Formula  Symmetry  Functional  Logarithmic mean energy of the phonons that couple in r2SCAN [meV]  London penetration depth without defects in r2SCAN [nm]  Coherence length without defects in r2SCAN [nm]  Spread of the superconducting gap over the Fermi surface in r2SCAN [%]  Product of λ and the phonons' mean square energy in r2SCAN [meV²]
NaCuH3  I4/mcm  r²SCAN  82.9  47  165  28  4992